DFT results

Within DFT-PBEsol, Ge4Mg2O18TeZn5 (No. 143) is found to have a shallow-donor binding energy in the hydrogenic effective-mass approximation of 21.66 meV, an effective donor Bohr radius aD of 23.5 Å and a total (electronic + ionic) dielectric constant ε0 for screening of a point charge of 14.1.